Computed values

hybrid DFT (HSE06) predicts that a defect pair of a native N interstitial and Ga replacing Al ($\mathrm{N_{i}}$–$\mathrm{Ga_{Al}}$) in wurtzite AlN [P6$_{3}$mc] has a metastable transition level above valence band (-2/-3) of 4.20 eV and a metastable transition level below conduction band (-2/-3) of 1.39 eV.

DFT (r2SCAN) predicts that a defect pair of Sc replacing Zr and N replacing O ($\mathrm{Sc_{Zr}}$–$\mathrm{N_{O}}$) in monoclinic ZrO$_{2}$ (remark: N_O–Sc_Zr(0) is lower with its parts further apart) has a metastable transition level above valence band (+1/0) of 1.47 eV and a metastable transition level above valence band (0/-1) of 1.50 eV.

DFT (r2SCAN) predicts that Y on Ca's site next to interstitial H in CaF2 [Fm-3m] has a metastable transition level above valence band (+1/0) of 3.95 eV.

DFT (r2SCAN) gives a defect pair of interstitial F and S replacing O ($\mathrm{F_{i}}$–$\mathrm{S_{O}}$) in baddeleyite-type HfO$_{2}$ (remark: S_O–F_i can rearrange into a lower defect) a metastable transition level above valence band (+1/0) of 2.36 eV and a metastable transition level above valence band (0/-1) of 1.53 eV.